First-principles data

formula	symmetry	functional	remark	result
monoclinic In<sub>3</sub>GaN<sub>4</sub>	Pm, monoclinic	DFT-PBEsol	doubtful: it relaxed to a cell whose proportions differ from the given one's by over 8%	unit cell volume 115.1 Å³; number of formula units Z 1
orthorhombic Mg<sub>2</sub>Hg<sub>3</sub>S<sub>4</sub>Se	Imm2, orthorhombic	MACE-MPA-0 (machine-learned potential)	-	unit cell volume 526.6 Å³; number of formula units Z 2
triclinic LiCo<sub>6</sub>O<sub>7</sub>	P1, triclinic	r2SCAN+U	-	unit cell volume (Z = 1) 161.1 Å³
monoclinic rubidium niobate	P2/c, monoclinic	DFT-r2SCAN	-	volume of the conventional unit cell (40 atoms) 696.4 Å³